We ran r2SCAN+rVV10 on orthorhombic NaTl2SrBr5 (Cmc21) and found that its energy above hull (E_hull) is 47 meV per atom, its energy of cohesion is 3.28 eV/atom, its mass per unit volume is 5.13 g cm⁻³ and its energy of formation including the spin-orbit interaction is -1.551 eV/atom.
When rhombohedral Sr4MgZn2 (R-3m) is calculated with r2SCAN meta-GGA, the energy above hull (E_hull) is 83 meV per atom, the energy of cohesion is 1.75 eV/atom and the mass per unit volume is 3.37 g cm⁻³.
When Rb3Sm3ZrSe8 (R-3m) is calculated with r2SCAN+rVV10 (remark: 4f levels left out), the energy above hull (E_hull) is 13 meV per atom and the mass per unit volume is 4.91 g cm⁻³.
When tetragonal CuTaF6 (I4/m) is calculated with r2SCAN meta-GGA, the energy above hull (E_hull) is 67 meV per atom, the energy of cohesion is 5.04 eV/atom, the mass per unit volume is 4.61 g cm⁻³ and the energy of formation including the spin-orbit interaction is -2.895 eV/atom.
When orthorhombic Rb3LuP2 (Ibam) is calculated with r2SCAN+rVV10, the energy above hull (E_hull) is 9 meV per atom, the energy of cohesion is 3.16 eV/atom and the mass per unit volume is 3.85 g cm⁻³.
When monoclinic Ca12Co7FeO24 (P2) is calculated with r2SCAN+U, the energy above hull (E_hull) is 21 meV per atom and the mass per unit volume is 4.50 g cm⁻³.
We ran r2SCAN meta-GGA on BaGaIO6 (P312) and found that its energy above hull (E_hull) is 0.0 meV per atom, its energy of cohesion is 4.18 eV/atom, its mass per unit volume is 5.32 g cm⁻³ and its energy of formation including the spin-orbit interaction is -1.592 eV/atom.
We ran r2SCAN meta-GGA on monoclinic Mg2UO2(PO4)2 (C2/m) and found that its energy above hull (E_hull) is 0.0 meV per atom, its energy of cohesion is 5.85 eV/atom, its mass per unit volume is 4.44 g cm⁻³ and its energy of formation including the spin-orbit interaction is -2.931 eV/atom.
We ran r2SCAN+U+rVV10 on monoclinic KCuMgCl5 (C2/c) and found that its energy above hull (E_hull) is 67 meV per atom and its mass per unit volume is 2.59 g cm⁻³.
When CsTl2ScI6 (R3) is calculated with r2SCAN+rVV10, the energy above hull (E_hull) is 80 meV per atom, the energy of cohesion is 3.01 eV/atom, the mass per unit volume is 4.83 g cm⁻³ and the energy of formation including the spin-orbit interaction is -1.123 eV/atom.
When Tl2UF8 (I4/mmm) is calculated with r2SCAN meta-GGA, the energy above hull (E_hull) is 50 meV per atom, the energy of cohesion is 4.48 eV/atom, the mass per unit volume is 5.64 g cm⁻³ and the energy of formation including the spin-orbit interaction is -2.954 eV/atom.
We ran r2SCAN+U on tetragonal Ba2Cu3CmO6 (P4/mmm) (remark: One compound that might be among its lowest competing phases, Ba10Cu15Cm5O33 (structure by analogy, space group P-1, with 63 atoms in its primitive cell), went uncalculated, so the energy above the hull may be too low) and found that its energy above hull (E_hull) is 0.0 meV per atom.